Q: What does diffusion Monte Carlo on cohesion (with LDA's fixed nodes) give for SiI2F2 (Fmm2, #42)?
A: The cohesive energy by diffusion Monte Carlo is 3.66 eV per atom.

Task: estimate the diffusion Monte Carlo on cohesion (with LDA's fixed nodes) result for ordered Sr0.2Ca0.8O (I4/m, #87).
Answer: cohesive energy by diffusion Monte Carlo 5.39 eV per atom